DFT results

1. Ag2Zn2F7 (Fd-3m): HSE calculated Eg (one spin channel) 4.85 eV
2. Mn3Rh3Se8 (R-3m, No. 166): HSE calculated Eg (one spin channel) 1.42 eV
3. HgPuI2 (R3m, No. 160): HSE calculated Eg (one spin channel) 2.81 eV
4. RbMnTc2O8 (P-3): HSE calculated Eg (one spin channel) 2.58 eV
5. CsNa2(CO3)2 (C2/m, No. 12): HSE calculated Eg (one spin channel) 6.86 eV
6. Sr2BiMnSe5 (Cmc2_1, No. 36): HSE calculated Eg (one spin channel) 2.41 eV
7. Ba4Cu6F19 (I23, No. 197): HSE calculated Eg (one spin channel) 6.56 eV
8. Cs2YMn3Cl12 (R-3m): HSE calculated Eg (one spin channel) 5.50 eV
9. Mn3Cr3S8 (R-3m, No. 166): HSE calculated Eg (one spin channel) 2.64 eV
10. Rb(O2)4 (C2/m, No. 12): HSE calculated Eg (one spin channel) 3.34 eV
11. Rb2Cu3HgF12 (C2/m): HSE calculated Eg (one spin channel) 2.05 eV
12. Ag3(AsO4)2 (P-1): HSE calculated Eg (one spin channel) 2.53 eV